1. trigonal SrMnWO6 in P312: r2SCAN+rVV10 net moment 0.3 μB per atom